MoV2NbTe8 (Pmm2)
functional: r²SCAN+rVV10
DOS at the Fermi level (SOC included): 0.30 per eV per atom

Ta3CaSr4O12 (Im-3m)
functional: r2SCAN
DOS at the Fermi level (SOC included): 0.22 per eV per atom